terbium orthoferrite (TbFeO3) [Pnma] | HSE06 (on a learned potential's structures, which DFT didn't relax again where its forces were small, with any size correction from that potential's own relaxations, and in HSE06's lattice) (remark: here with no correction for the supercell's size) | V_O hopping barrier E_mig for the easiest percolating pathway at the HSE06 level 0.63 eV